DFT results

Formula & Space group & Method & Mean ε$_{∞}$ \\
\hline
Na5Al3F14 & P4/mnc & DFT-r2SCAN & 1.86 \\
Ga2GeTe4 & I-4 & r2SCAN+rVV10 and r2SCAN & 11.50 \\